First-principles data

formula & space group & functional & result \\
\hline
orthorhombic Ga4 La3 Zn4 & Immm & r2SCAN & unit cell volume 480.5 Å³; number of formula units Z 2 \\
tetragonal Hf3 O8 Sn1 & P$\bar{4}$m2 & SevenNet-l3i5 (machine-learned potential) & unit cell volume (12 atoms) 138.1 Å³; volume per atom 11.51 Å³ \\